hafnium germanate (HfGeO₄) [No. 88], F dopant on an O site; r2SCAN with HSE06 band edges; full width at half maximum of the emission band at 300 K for hole capture at charge -1 0.77 eV